crystal, space group, method, result
ordered Ga0.4Al0.6As, #119, HSE06, conventional cell volume 458.9 Å³; number of atoms in the cell 20
Al2InN4Sc, #123, SCAN, conventional cell volume 83.11 Å³; number of formula units Z 1; volume per atom 10.39 Å³